Sr3Fe2O5Cl2 (I4/mmm) | r2SCAN+U | B/G 1.68 | longitudinal speed of sound 5.38 km s⁻¹ | S-wave velocity VS 3.10 km s⁻¹ | average sound speed v_avg 3.44 km s⁻¹ | TD 410 K | minimum phonon thermal conductivity 1.0 W m⁻¹ K⁻¹
MgMo3S4 (P-1) | r2SCAN+rVV10 | calculated density 5.22 g/cc | energy above the convex hull of competing phases -9 meV per atom | cohesive energy Ec 5.01 eV per atom
Tm6UO12 (R-3), calculated at 600 K | r2SCAN meta-GGA | phonon frequency below which 50% of the heat is carried 48 1/cm | phonon frequency below which 90% of the heat is carried 169 1/cm
monoclinic Ba2BiTaO6, n-type conduction | HSE06 + spin-orbit coupling | peak thermoelectric power factor per relaxation time at 300 K for a thermopower magnitude of 100 μV/K or more 8.2 ×10¹⁰ W/(m K² s)